r²SCAN predicts that LaIr3Al2 in P6/mmm has a number of 3p electrons per aluminum atom in filled states of 2.1 and a mean energy of the filled aluminum 3p states measured from the Fermi level of -3.91 eV.
r²SCAN gives ScMg5 in Cmmm a Vzz at the Sc nucleus of -0.23 ×10²¹ V/m², an asymmetry parameter of the electric field gradient at Sc of 0.98, an abs(CQ) for Sc of 1.24 MHz and a highest-frequency Sc NQR line of 0.239 MHz.
r²SCAN+rVV10 gives P-3m1 BaMg2Bi2(0001) on P63/mmc MoTe2(0001) a work per unit area to separate the interface into two free surfaces of 0.406 J m-2, a closest atomic contact across the interface of 3.11 Å and an interface dipole Δ of -0.418 eV.
r²SCAN+rVV10 with HSE06 band edges predicts that tetragonal Hg2GeSe4(001) covered by cubic GaAs(100) has an Ev(film) - Ev(substrate) of 1.48 eV and an Ec(film) - Ec(substrate) of 1.66 eV.
r²SCAN+U+rVV10 predicts that FeVCl6 in C2/c has a m*e (∥ layers) of 4.6 mₑ, a density-of-states mass of conduction electrons of 5.8 mₑ, an effective DOS Nc (T = 300 K) of 3.5e+20 cm⁻³, an energy offset of the next same-spin conduction band of 0.25 eV, an effective mass (holes) of 18 mₑ and an in-plane hole effective mass of 13 mₑ.
r²SCAN predicts that TaNbB3 in Cmcm (remark: metallic, and in good metals electrons carry most of the heat) has a Pugh's ductility index (B/G) of 1.32, a longitudinal sound velocity of 7.71 km/s, a sound velocity vT (shear mode) of 4.74 km/s, a Debye-averaged speed of sound of 5.23 km/s, a Debye temperature TD of 722 K and a minimum lattice thermal conductivity of 2.1 W/mK.
r²SCAN gives Sc3AgC in I4/mcm a lightness in the CIE L*a*b* color space of 74, an a* of -2, a b* value of -3 and a metric chroma C*ab of 3.
r²SCAN gives weberite-type Ag2MgInF7 a strongest infrared line wavenumber of 486 cm-1, an IR intensity of the most intense mode of 294 km/mol, a total intensity of the IR-active modes of 2331 km/mol and a highest polar longitudinal optical phonon frequency of 588 cm-1.
r²SCAN+rVV10 gives YFeB in P4/nmm a magnetic moment per atom of 0.54 μB/atom.
r²SCAN predicts that Cu6GaSi in P-6m2 has a Vzz at the Ga nucleus of -0.52 ×10²¹ V/m², an asymmetry parameter of the electric field gradient at Ga of 0.00, an abs(CQ) for Ga of 2.17 MHz, a highest-frequency Ga NQR line of 1.08 MHz, a Vzz at the Si nucleus of -0.55 ×10²¹ V/m² and an asymmetry parameter of the electric field gradient at Si of 0.00.
r²SCAN+rVV10 gives Mg2CuI6 in C2/m (remark: without LO-TO splitting) a maximum zone-center phonon frequency (no LO-TO splitting) of 252 cm-1.
r²SCAN predicts that cubic double perovskite barium magnesium tungstate has an energy above the ground-state hull of 0.0 meV atom⁻¹, an energy of cohesion of 6.09 eV atom⁻¹, a volumetric mass density of 7.20 g/cm3 and a formation energy per atom including spin-orbit coupling of -3.004 eV atom⁻¹.